Computed values

r2SCAN run on YIrAl4 [Cmcm] finished: distance to the convex hull = 102 meV per atom, E_coh = 5.00 eV per atom, D(EF) = 0.29 per eV per atom, unrenormalized Sommerfeld coefficient γ0 = 4.02 mJ/(mol K²), ρ = 5.91 g/cm^3, SOC-corrected formation energy = -0.728 eV per atom
r2SCAN run on SrAl2Si2 [P63/mmc] finished: distance to the convex hull = 22 meV per atom, E_coh = 4.00 eV per atom, D(EF) = 0.11 per eV per atom, unrenormalized Sommerfeld coefficient γ0 = 1.30 mJ/(mol K²), ρ = 2.90 g/cm^3
r2SCAN run on AuZn3 with Pb on 7 of 24 Zn sites (remark: it fails the test of stability) finished: relative formation volume ΔVf/V_elements = 4.71 %, ΔHf = -0.0750 eV/atom, energy relative to competing phases = 0.0741 eV/atom
r2SCAN run on Zn₃PtZr₄ [Pmm2, No. 25] finished: distance to the convex hull = 62 meV per atom, E_coh = 4.59 eV per atom, D(EF) = 0.75 per eV per atom, unrenormalized Sommerfeld coefficient γ0 = 14.24 mJ/(mol K²), ρ = 8.29 g/cm^3, SOC-corrected formation energy = -0.482 eV per atom